Calculated properties

Co$_4$NiPt(110) [Pmm2, orthorhombic] (6.2 Å thick) was studied in HSE06, where its magnetization M equals 1.58 Bohr magnetons per atom.

Within r²SCAN+SOC, MoO$_6$Sb$_2$ [P$\bar{1}$, triclinic] is found to have a Seebeck coefficient along the maximum-conductivity direction at zero doping and T = 900 K of -301 μV K⁻¹, an undoped Seebeck coefficient along the second-best conducting direction at 900 K of -636 μV K⁻¹ and an intrinsic S at T = 900 K along the principal axis with the smallest σ of 538 μV K⁻¹.

Within GFN1-xTB (tight binding), Ge3Si3C2 [Pmm2] (at 4.5 GPa) (remark: without LO-TO splitting) is found to have an ω$_{max}$(Γ) of 549 1/cm.

As$_4$Ga$_2$SiZn [I$\bar{4}$2m, tetragonal] ((100)-plane biaxial strain: -2%) was studied in HISS, where its min. optical phonon freq. at Γ (imag. as negative) equals 85.82 1/cm.

Within r²SCAN, ScZn$_8$ [I4/mmm, tetragonal] (remark: elastically unstable) is found to have a calculated density of 6.96 g/cm3.

Within r²SCAN, F$_2$OSn$_2$ [C2/m, monoclinic] is found to have a r²SCAN energy gap without spin-orbit interaction of 2.66 eV.

Within HSE06, a neutral tungsten vacancy (site 3 of 3) in NbRu$_3$Ta$_5$W$_3$ [Pm, monoclinic] (cell size N$_{atoms}$ = 24) (remark: doubtful: the average over energy may be far from the value at the Fermi level itself, and can even change the other way) is found to have an electronic DOS in a window of about ±0.4 eV centered on the Fermi energy of 0.280 states/eV per atom.

amorphous Mg2Nd2O5 on GaAs was studied in r²SCAN with hybrid band edges (remark: a learned potential made the glass; this method failed its lab check; 4f levels left out), where its conduction band offset (CBO, Mg$_2$Nd$_2$O$_5$ relative to GaAs) equals 1.772 eV and its valence band offset (VBO, barrier for holes) equals 2.231 eV.

amorphous indium-germanium-selenium (19 at.% In, 26 at.% Ge and 55 at.% Se) was studied in r²SCAN with HSE06's shift (remark: a learned potential made the glass; this method failed a lab check: Tauc gap, between like materials), where its theoretical Tauc gap equals 0.985 eV.

alpha-scandium oxyhydroxide [Pnma, orthorhombic] was studied in HSE06, where its theoretical E$_g$ equals 6.54 eV.

Within r²SCAN, Mg3Pt2Cu [Cmmm] is found to have a N_5d(E$_F$) of Pt in states/(eV·Pt atom) of 0.20 and a N_3d(E$_F$) of Cu in states/(eV·Cu atom) of 0.087.

A neutral P vacancy (site 6 of 7) in InGa2Al4P7 [Imm2] (28-atom cell, from the pure elements) was studied in HSE06 (remark: doubtful: it includes the strain energy of another functional's geometry), where its formation enthalpy equals 3.53 eV.

Holes in AgB3O5 [Pna21] was studied in r²SCAN+SOC (remark: The holes are so heavy that they may hop rather than move in bands, which the calculation assumes), where its thermopower at room temperature for a doping level of 1e+18 cm⁻³ equals 782 μV K⁻¹, its thermopower at room temperature for a doping level of 1e+19 cm⁻³ equals 583 μV K⁻¹, its thermopower at room temperature for a doping level of 1e+20 cm⁻³ equals 384 μV K⁻¹ and its thermopower at room temperature for a doping level of 1e+21 cm⁻³ equals 182 μV K⁻¹.

Ca$_2$HfO$_6$Pb [P2$_1$/c, monoclinic] was studied in r²SCAN, where its hole effective mass along [010] equals 3.0 mₑ, its m$_h$ at 12° to the (100) plane normal equals 3.8 mₑ and its m$_h$* (12° from c) equals 6.1 mₑ.

O$_8$PuRbS$_2$ [P2/c, monoclinic] was studied in HSE06, where its theoretical smallest direct gap equals 3.68 eV.

In$_4$O$_9$Sc$_2$ [P$\bar{3}$c1, trigonal] was studied in HSE06 with spin-orbit coupling where it matters, at 300 K, where its electron density-of-states effective mass (HSE06) equals 0.32 mₑ.